Computed values

Calculations on YRu2P2 (space group I4/mmm) with r2SCAN yield a plasma frequency along the a axis of 3.7 eV and an ω_p (E ∥ c) of 5.4 eV.